| Formula | Space group | Functional | Result |
|---|---|---|---|
| SrAlO3 | Pm-3m, #221 | AM05 | volume of the unit cell 54.79 Å³; number of formula units Z 1 |
| filled skutterudite SrRu4Sb12 | - | r2SCAN | volume of the unit cell (34 atoms) 818.7 Å³ |
| SnSiGe2 | P-4m2, #115 | PET-OMAD-S (machine-learned potential) | volume of the unit cell 98.53 Å³; number of formula units Z 1 |
| Mn3CoP4 | Pm, #6 | r2SCAN | volume of the unit cell 96.72 Å³; number of atoms in the cell 8; volume per atom 12.09 Å³ |